## silver bismuth telluride (AgBiTe2) [R-3m]
HSE results
calculated least direct gap: 1.39 eV
observed: AgBiTe2 (rocksalt (B1), Fm-3m): band gap 0.3 eV

## KSrB5O9 [P21/c]
HSE results
calculated least direct gap: 7.00 eV
calculated band gap with spin-orbit coupling: 6.94 eV

## Li2SnBr4 [C2/m]
HSE results
calculated least direct gap: 3.15 eV
calculated band gap with spin-orbit coupling: 2.98 eV
calculated least direct gap with spin-orbit coupling: 3.08 eV

## TiSi2-type RuAl2
GW (G0W0@HSE06) results
calculated least direct gap: 1.67 eV
quasiparticle weight at valence top: 0.80
quasiparticle weight at conduction bottom: 0.75